Crystal & Symmetry & Method & Result \\
\hline
Y4SbPSe2 & P2/m & r2SCAN+rVV10 & field gradient Vzz (Sb) 1.32 ×10²¹ V/m²; field gradient's asymmetry (Sb) 0.03; quadrupole coupling size (Sb) 17.3 MHz; highest NQR line (Sb) 5.20 MHz; field gradient Vzz (P) 0.64 ×10²¹ V/m²; field gradient's asymmetry (P) 0.60 \\
cubic La$_2$O$_3$ & - & DFT (r2SCAN) & field gradient Vzz (O) -0.95 ×10²¹ V/m²; field gradient's asymmetry (O) 0.85; quadrupole coupling size (O) 0.590 MHz; highest NQR line (O) 0.160 MHz \\
NaPu4Cl10 & I4/m & r2SCAN+U & field gradient Vzz (Na) -0.04 ×10²¹ V/m² \\
CuY$_4$At$_5$ & C2/m, No. 12 & r2SCAN+rVV10 & field gradient Vzz (Cu) -4.43 ×10²¹ V/m²; field gradient's asymmetry (Cu) 0.03; quadrupole coupling size (Cu) 23.6 MHz; highest NQR line (Cu) 11.8 MHz \\
Ga$_4$CuNi$_5$ & P4/mmm, No. 123 & DFT (r2SCAN) & field gradient Vzz (Cu) 1.31 ×10²¹ V/m²; field gradient's asymmetry (Cu) 0.00; quadrupole coupling size (Cu) 6.96 MHz; highest NQR line (Cu) 3.48 MHz \\
CuTaZr & P4/nmm, No. 129 & DFT (r2SCAN) & field gradient Vzz (Zr) 0.65 ×10²¹ V/m²; field gradient's asymmetry (Zr) 0.00; quadrupole coupling size (Zr) 2.75 MHz; highest NQR line (Zr) 0.825 MHz; field gradient Vzz (Ta) 17.3 ×10²¹ V/m²; field gradient's asymmetry (Ta) 0.00 \\
SnCdCa$_2$Br$_8$ & P2/m, No. 10 & r2SCAN+rVV10 & field gradient Vzz (Ca) -0.62 ×10²¹ V/m²; field gradient's asymmetry (Ca) 0.75; quadrupole coupling size (Ca) 0.616 MHz; highest NQR line (Ca) 0.124 MHz; field gradient Vzz (Cd) 2.45 ×10²¹ V/m²; field gradient's asymmetry (Cd) 0.35 \\
Fe$_2$Ba$_2$O$_5$ & P4/mmm, No. 123 & r2SCAN+U & field gradient Vzz (Fe) 5.78 ×10²¹ V/m²; field gradient's asymmetry (Fe) 0.00 \\
TaLaSr$_2$O$_6$ & C2/m, No. 12 & DFT (r2SCAN) & field gradient Vzz (Sr) -5.73 ×10²¹ V/m²; field gradient's asymmetry (Sr) 0.75; quadrupole coupling size (Sr) 42.2 MHz; highest NQR line (Sr) 6.71 MHz; field gradient Vzz (La) -11.0 ×10²¹ V/m²; field gradient's asymmetry (La) 0.10 \\
Pd$_2$GdO$_4$ & I4$_1$/a, No. 88 & DFT (r2SCAN) & field gradient Vzz (Gd) 4.69 ×10²¹ V/m²; field gradient's asymmetry (Gd) 0.00; quadrupole coupling size (Gd) 144 MHz; highest NQR line (Gd) 72.0 MHz; field gradient Vzz (O) -9.71 ×10²¹ V/m²; field gradient's asymmetry (O) 0.56 \\
Ag2CO3 & C2/c & r2SCAN+rVV10 & field gradient Vzz (Ag) -11.3 ×10²¹ V/m²; field gradient's asymmetry (Ag) 0.91; field gradient Vzz (C) 2.63 ×10²¹ V/m²; field gradient's asymmetry (C) 0.13 \\
Ag$_5$RbSe$_3$ & P4/nbm, No. 125 & DFT (r2SCAN) & field gradient Vzz (Rb) -1.08 ×10²¹ V/m²; field gradient's asymmetry (Rb) 0.00; quadrupole coupling size (Rb) 3.50 MHz; highest NQR line (Rb) 1.75 MHz \\
PdCaSrSi$_3$ & Fmmm, No. 69 & DFT (r2SCAN) & field gradient Vzz (Sr) -2.09 ×10²¹ V/m²; field gradient's asymmetry (Sr) 0.58; quadrupole coupling size (Sr) 15.4 MHz; highest NQR line (Sr) 2.49 MHz; field gradient Vzz (Ca) -1.04 ×10²¹ V/m²; field gradient's asymmetry (Ca) 0.46 \\
SnON & C2/m, No. 12 & r2SCAN+rVV10 & field gradient Vzz (Sn) -30.1 ×10²¹ V/m²; field gradient's asymmetry (Sn) 0.14; field gradient Vzz (O) 2.16 ×10²¹ V/m²; field gradient's asymmetry (O) 0.04; quadrupole coupling size (O) 1.34 MHz; highest NQR line (O) 0.402 MHz \\
LaCuS$_2$O$_8$ & P$\bar{3}$m1, No. 164 & DFT (r2SCAN) & field gradient Vzz (La) -23.6 ×10²¹ V/m²; field gradient's asymmetry (La) 0.00; quadrupole coupling size (La) 117 MHz; highest NQR line (La) 25.1 MHz; field gradient Vzz (Cu) 0.32 ×10²¹ V/m²; field gradient's asymmetry (Cu) 0.00 \\
Ni$_9$CoTi$_2$ & P4/mmm, No. 123 & DFT (r2SCAN) & field gradient Vzz (Ti) 0.13 ×10²¹ V/m²; field gradient's asymmetry (Ti) 0.00; quadrupole coupling size (Ti) 0.749 MHz; highest NQR line (Ti) 0.160 MHz; field gradient Vzz (Co) -6.00 ×10²¹ V/m²; field gradient's asymmetry (Co) 0.00 \\